Q: What does rVV10 give for Hg6SeS5 (space group P1)?
A: The unit cell volume (Z = 1) is 306.3 Å³.